Simulation summary

r2SCAN+rVV10 predicts that monolayer BiOCl on Ta2Se has an unrelaxed interfacial cleavage energy of 0.276 J/m^2, a height of the monolayer above the substrate surface of 3.20 angstrom, a work function Φ of the contact of 3.756 eV and a change in E$_{vac}$ after adding the 2D layer of 0.633 eV.
r²SCAN gives monoclinic Au$_2$Pt$_8$Ni (C2/m, No. 12) a mean Bader charge on nickel atoms of 0.64 e, a mean Bader charge on platinum atoms of -0.08 e and a mean Bader charge on gold atoms of 0.02 e.
r²SCAN predicts that orthorhombic AlCo$_5$Si$_2$ (Immm, No. 71) has an E$_{compound}$ − E$_{competing}$ phases of 32 meV/atom and a density of states at the Fermi level of 0.43 per eV per atom.
r²SCAN gives monoclinic PtPd$_4$Ba$_7$ (Cm, No. 8) a partial DOS of Ba 5d states at E$_F$ per eV and Ba atom of 0.56, a partial DOS of Pd 4d states at E$_F$ per eV and Pd atom of 0.049 and a partial DOS of Pt 5d states at E$_F$ per eV and Pt atom of 0.038.
r2SCAN+rVV10 gives Al-terminated Ti$_2$AlN(0001) (211 MAX type) with a TiN(001) overlayer an interfacial work of separation of 1.54 J/m^2, an adhesion energy W$_{ad}$ (capped at twice the metal's surface energy) of 1.54 J/m^2, a contact angle (CA) of 97.7 degrees and an interfacial spacing d of 2.21 angstrom.
r²SCAN gives tetragonal Zn$_8$Rh$_4$Sc (I4/mmm, No. 139) a partial DOS of Sc 3d states at E$_F$ per eV and Sc atom of 1.01, a partial DOS of Rh 4d states at E$_F$ per eV and Rh atom of 0.37 and a partial DOS of Zn 3d states at E$_F$ per eV and Zn atom of 0.011.
r²SCAN predicts that monoclinic Bi$_2$PdNiSr (P2$_1$/m, No. 11) has a 6p-projected electron count per Bi site in the occupied bands of 3.7 and an occupied Bi 6p band centre relative to E$_F$ of -3.05 eV.
r2SCAN+D3(BJ) gives hexagonal BaHOCl (P6$_3$mc, No. 186) a lowest Γ-point phonon frequency excluding acoustic modes (imaginary reported as negative) of 30.71 cm-1, a ⟨ε$_∞$⟩ of 2.674, a directionally averaged long-wavelength refractive index of 1.635 and a birefringence (n$_e$ − n$_o$) of -0.021.
HSE predicts that BaCo2Ge2 (Fddd) has a computed band gap of 0.00 eV.
HSE06+BSE gives orthorhombic Ge$_2$H$_6$O$_2$S (Cmcm, No. 63) an E$_B$ of the lowest-lying direct exciton of 1.381 eV, a spectral position of the lowest-energy bright exciton of 2.964 eV and an index of refraction n at a wavelength of 589 nm accounting for electron-hole attraction of 1.953.
r²SCAN gives monoclinic CdCu$_2$SiTe$_2$S$_2$ (C2, No. 5) a DOS effective mass m$_d$* of the conduction band of 0.16 m₀, an effective density of states at the conduction band edge at 300 K of 1.6e+18 per cm³, an E$_{CB2}$ − E$_{CB1}$ of 0.68 eV, an effective mass (holes) of 0.51 m₀, a m$_h$* (DOS) of 0.75 m₀ and a N$_V$ (300 K) of 1.6e+19 per cm³.
r²SCAN gives the chalcopyrite MgGeSb$_2$ (001) surface (remark: may be polar) a surface energy per unit area of 0.58 J/m^2.
GGA-PBEsol gives the hexagonal PdY$_2$As$_2$ (10$\bar{1}$0) surface (P6$_3$mc, No. 186) (14.7 Å film) a DOS within ~0.2 eV of E$_F$ of 0.443 states/eV per atom.
r²SCAN predicts that orthorhombic ZnGeAsP (I2$_1$2$_1$2$_1$, No. 24) has a DOS effective mass m$_d$* of the conduction band of 0.48 m₀, an effective density of states at the conduction band edge at 300 K of 8.3e+18 per cm³, an E$_{CB2}$ − E$_{CB1}$ of 0.06 eV, an effective mass (holes) of 0.37 m₀, a m$_h$* (DOS) of 0.65 m₀ and a N$_V$ (300 K) of 1.3e+19 per cm³.
r2SCAN+rVV10 gives tetragonal IrRhRbSb$_2$ (I$\bar{4}$m2, No. 119) an antimony electric field gradient (V$_{zz}$) of -9.96 ×10²¹ V/m², an EFG asymmetry parameter η at the Sb site of 0.12, an absolute value of the nuclear quadrupole coupling constant of antimony of 131 MHz and a position of the highest-frequency peak in the antimony NQR spectrum of 39.1 MHz.
GGA-PBEsol predicts that cubic La$_2$SrSe$_4$ (Fd$\bar{3}$m, No. 227) has a static dielectric constant of 13.0.
MS-PBEl gives trigonal GaBAsSb (P3m1, No. 156) (remark: doubtful: the cell isn't fully relaxed) a formation energy of 0.21 eV/atom.
r²SCAN gives TiRuIr2 (P4/mmm) a formation energy of -0.61 eV/atom.
r²SCAN predicts that orthorhombic In$_3$Au$_2$Pd (Cmmm, No. 65) has a computed band gap of 0.00 eV.
r2SCAN+rVV10 shifted to the HSE06 gap predicts that FrBiO2 (No. 15) has a RI (long-wavelength limit) of 1.99, an ε$_{inf}$ of 3.98, a real part of the complex refractive index at 589 nm of 2.06, a double refraction at long wavelengths of 0.144, a Δn(589 nm) of 0.168 and a V$_d$ of 20.
r²SCAN predicts that orthorhombic IrRhY$_2$Ge$_2$ (Pmc2$_1$, No. 26) has a bare Drude plasma energy of 2.74 eV, a smallest principal value of unscreened ħω_p of 2.32 eV, a lowest plasmon energy ħω_pl of 16.65 eV, a solar-weighted absorptance of an optically thick sample of 52 %, a visible light transmittance of a 10 nm film of 29 % and a width of the hyperbolic region of 0.00 eV.
r2SCAN+rVV10 predicts that orthorhombic AgTeSe$_2$ (Pmn2$_1$, No. 31) has an elastic stiffness C11 of 39.1 GPa, an elastic stiffness C12 of 14.1 GPa, an elastic stiffness C13 of 17.7 GPa, an elastic stiffness C22 of 80.4 GPa, an elastic stiffness C23 of 31.6 GPa and an elastic stiffness C33 of 36.8 GPa.
GGA-PBEsol gives tetragonal MoNbV$_2$ (P4/mmm, No. 123) a lowest Γ-point phonon frequency excluding acoustic modes (imaginary reported as negative) of 122.3 cm-1.
r2SCAN+rVV10 shifted to the HSE06 gap gives monoclinic SrTlPO$_4$ (P2$_1$/m, No. 11) a lowest photon energy with direct absorption coefficient α$_{dir}$ ≥ 1 μm⁻¹ of 5.50 eV, a computed blueshift of the absorption onset from the bandgap of 0.02 eV, a lowest photon energy with direct absorption coefficient α$_{dir}$ ≥ 10 μm⁻¹ of 5.74 eV, an α$_{dir}$(589 nm) of 0.00 per μm and a η$_{max}$ of an ideal 0.5 μm thick solar cell (direct transitions only) of 0.0 %.
r2SCAN+rVV10 predicts that orthorhombic SrSCl (Immm, No. 71) has a V/N of 27.1 Å^3/atom.
HSE06, corrected for spin-orbit coupling predicts that natrotantite (Ta$_4$Na$_2$O$_{11}$) has a formation energy of -2.83 eV/atom.
r²SCAN predicts that tetragonal NiWSrP$_2$ (I$\bar{4}$m2, No. 119) (remark: metallic, and in good metals electrons carry most of the heat) has a Pugh's ductility index (B/G) of 2.21, a longitudinal wave velocity of 4.53 km/s, a transverse wave speed c$_T$ of 2.41 km/s, a mean sound velocity v$_m$ of 2.69 km/s, a Debye temperature θ$_D$ of 302 K and a minimum lattice contribution to the thermal conductivity of 0.74 W m-1 K-1.
DFT-LDA gives NaIn2I3 (Immm) a lowest Γ-point phonon frequency excluding acoustic modes (imaginary reported as negative) of 16.47 cm-1, a ⟨ε$_∞$⟩ of 7.132 and a directionally averaged long-wavelength refractive index of 2.671.
optPBE-vdW predicts that a neutral Cu-on-Zn antisite (5-fold site) in Ca2Cu4Zn3Al (P-4m2) (30-atom cell) has a DOS within ~0.4 eV of E$_F$ of 0.439 states/eV per atom.
GGA-PBEsol gives a neutral vacancy on the tellurium sublattice (next to 3 Bi and 3 Sb) in a sheet of BiSbTe$_3$ (20-atom cell) a computed energy separation between the highest filled and lowest empty states of 0.174 eV and a computed largest gap near E$_F$ of 0.338 eV.
r²SCAN predicts that tetragonal SBN50 (BaSrNb$_4$O$_{12}$) (P4/mmm, No. 123) has a shortest Nb–O bond length of 1.97 angstrom, a shortest Sr–O bond length of 2.77 angstrom and a shortest Ba–O bond length of 2.81 angstrom.
r2SCAN+rVV10, against HSE06's band edges predicts that a germanium-for-selenium substitution in 2H-tungsten(IV) selenide (P6$_3$/mmc, No. 194) has an acceptor ionization energy of 0.47 eV and a deepest defect level measured from the nearest band edge of 0.47 eV.